DFT results

## Ba2AsCl (space group No. 166)
HSEsol results
magnetic moment per atom: 0.00 μB per atom

## Bi3SbSe2Te4 (space group No. 8), Sn_Bi (site 3 of 3), 1 out of 9
PBE+D3(BJ) results
remark: doubtful: the moment doesn't fit the electron count, so bands are partly filled on this k-mesh
net μ_spin per cell: 0.545 μB
max. atomic spin moment ms: 0.067 μB

## Rh2CsAs2 (space group No. 139)
r²SCAN results
room-temperature resistivity: 23.0 micro-ohm cm

## NiMn12Cl21F5 (space group P1)
r²SCAN+U+rVV10 results
V/N: 21.7 Å3/atom